First-principles data

When trigonal Li$_3$LaAs$_2$ (P$\bar{3}$m1) (at 300 K) is calculated with r²SCAN, the lattice thermal conductivity along the a axis within a single 100 nm grain is 2.8 W/(m·K), the b-axis lattice thermal conductivity of a single 100 nm grain is 2.8 W/(m·K) and the grain-interior phonon thermal conductivity parallel to c at 100 nm grain size is 2.1 W/(m·K).